DFT results

D022 VPt₃ (space group I4/mmm, #139), (001) slab, terminated by half a plane of Pt, with VPt beneath / r²SCAN / outer atoms move out from slab middle (Pt) -0.41 Å
CaMgB₁₄ (space group Imma, #74), (011) slab, CaB₂-terminated, with 2 B beneath / r²SCAN / outer atoms move out from slab middle (Ca) 0.11 Å / outer atoms move out from slab middle (B) -0.28 Å
Hf₄C₃N (space group R3̄m, #166), (011̄8) slab, Hf₄C₃N-terminated, with Hf₄C₃N beneath / r²SCAN / outer atoms move out from slab middle (C) 0.00 Å / outer atoms move out from slab middle (N) -0.07 Å
CuNiF₄ (space group P2₁/c, #14), (010) slab, terminated by 2 F, with CuNi beneath / r2SCAN+U / outer atoms move out from slab middle (F) 0.05 Å
CaCoTe2O8 (space group Cmmm), (111) surface, ending in half a plane of CoO2 over O / r2SCAN+U / outer atoms move out from slab middle (Co) -0.51 Å
Mg₂InGa₂ (space group P4/mbm, #127), (210) slab, terminated by half a plane of In, with Ga beneath / r²SCAN / outer atoms move out from slab middle (In) -0.36 Å
hafnium diphosphide (HfP₂) (space group Pnma, #62), (100) slab, P-terminated, with P and Hf beneath / r²SCAN / outer atoms move out from slab middle (P) -0.17 Å
Cs2CrO4 (space group Pnma), (100) surface, ending in Cs over O / r²SCAN / outer atoms move out from slab middle (Cs) -0.26 Å
Pr₃Tl₅ (space group Cmcm, #63), (111) slab, Tl-terminated, with Tl and Pr beneath / r²SCAN / outer atoms move out from slab middle (Tl) -0.18 Å
Al2(HPO3)3 (space group P63/m), (10-11) surface, ending in H over O and AlPO / r²SCAN / outer atoms move out from slab middle (H) 0.08 Å
Sr₆FeIr₂O₁₂ (space group C2/m, #12), (100) slab, terminated by half a plane of Fe, with Sr beneath / r²SCAN / outer atoms move out from slab middle (Fe) -0.37 Å
Sr₂ZrO₄ (space group Pbam, #55), (101) slab, O-terminated, with O and Sr beneath / r²SCAN / outer atoms move out from slab middle (O) -0.79 Å
zircon-type ytterbium phosphate, (110) slab, terminated by 2 O, with YbP beneath / r²SCAN / outer atoms move out from slab middle (O) 0.06 Å
Y2AlCrO6 (space group P21/c), (010) surface, ending in 2 O over Y / r2SCAN+U / outer atoms move out from slab middle (O) -0.21 Å
CaPtSi₃ (space group I4mm, #107), (100) slab, CaPtSi₃-terminated, with CaPtSi₃ beneath / r²SCAN / outer atoms move out from slab middle (Ca) -0.13 Å / outer atoms move out from slab middle (Pt) -0.17 Å
Rh5Ga2As (space group Pbam), (201) surface, ending in RhGa over Rh / r²SCAN / outer atoms move out from slab middle (Ga) 0.03 Å / outer atoms move out from slab middle (Rh) -0.16 Å
BiAsSe (space group Pnma, #62), (210) slab, BiAsSe-terminated, with BiAsSe beneath / r2SCAN+rVV10 / outer atoms move out from slab middle (Se) 0.10 Å / outer atoms move out from slab middle (As) 0.09 Å / outer atoms move out from slab middle (Bi) 0.12 Å
Zr₂Co₆B (space group Fm3̄m, #225), (111) slab, ZrCo₃-terminated, with B beneath / r²SCAN / outer atoms move out from slab middle (Zr) 0.01 Å / outer atoms move out from slab middle (Co) 0.00 Å
Sr₂Ge₃O₈ (space group C2/m, #12), (110) slab, O-terminated, with O and SrGe beneath / r²SCAN / outer atoms move out from slab middle (O) 0.32 Å
Sr₂Cu₂ZnO₂S₂ (space group I4/mmm, #139), (001) slab, terminated by half a plane of Cu, with S beneath / r²SCAN / outer atoms move out from slab middle (Cu) -0.46 Å
Zn₂GaCr₃Te₈ (space group R3̄m, #166), (101̄1) slab, terminated by half a plane of Cr, with Zn beneath / r2SCAN+rVV10 / outer atoms move out from slab middle (Cr) -0.28 Å
Cd₃TeS₂ (space group Fdd2, #43), (010) slab, S-terminated, with Cd₂Te beneath / r2SCAN+rVV10 / outer atoms move out from slab middle (S) 0.06 Å
GeAs2Te4 (space group R-3m), (10-110) surface, ending in Te over As / r2SCAN+rVV10 / outer atoms move out from slab middle (Te) -0.07 Å
silver indium diphosphate (AgInP₂O₇) (space group P2₁/c, #14), (001) slab, terminated by half a plane of In, with Ag, O, 2 O, 2 O, O, O, P, P, P, P, O, O, 2 O, 2 O, O, Ag, 2 In and Ag beneath / r²SCAN / outer atoms move out from slab middle (In) -1.42 Å
Cs2SiAs2 (space group Ibam), (130) surface, ending in Cs over As and CsAs / r2SCAN+rVV10 / outer atoms move out from slab middle (Cs) -0.03 Å
CuPdOSe (space group P4/nmm, #129), (100) slab, CuPdOSe-terminated, with CuPdOSe beneath / r²SCAN / outer atoms move out from slab middle (Cu) -1.01 Å / outer atoms move out from slab middle (Pd) -0.28 Å / outer atoms move out from slab middle (O) 0.54 Å / outer atoms move out from slab middle (Se) 0.62 Å
Ba₂Zr₆O₁₃ (space group C2/m, #12), (001) slab, Zr-terminated, with O and O beneath / r²SCAN / outer atoms move out from slab middle (Zr) 0.00 Å
ScTi₂Ga₄ (space group I4/mmm, #139), (101) slab, terminated by 2 Ga, with Ti beneath / r²SCAN / outer atoms move out from slab middle (Ga) -0.07 Å
zinc-blende mercury selenide, (100) slab, terminated by half a plane of Hg, with Se beneath / r2SCAN+rVV10 / outer atoms move out from slab middle (Hg) -1.32 Å
BaPd₅ (space group P6/mmm, #191), (101̄1) slab, terminated by half a plane of Pd, with Pd and BaPd₂ beneath / r²SCAN / outer atoms move out from slab middle (Pd) -0.10 Å
bavsiite (BaVSi₂O₇), (101) slab, O-terminated, with O and V beneath / r2SCAN+U / outer atoms move out from slab middle (O) -0.05 Å
FeCoGa (space group I4mm, #107), (110) slab, FeCoGa-terminated, with FeCoGa beneath / r²SCAN / outer atoms move out from slab middle (Fe) -0.04 Å / outer atoms move out from slab middle (Co) -0.05 Å / outer atoms move out from slab middle (Ga) 0.25 Å